{"formula": "Hf4IrAu", "sg": "P4/mmm, No. 123", "xc": "HSE06", "unit cell volume (6 atoms) [Å³]": 118.0, "volume per atom [Å³]": 19.67}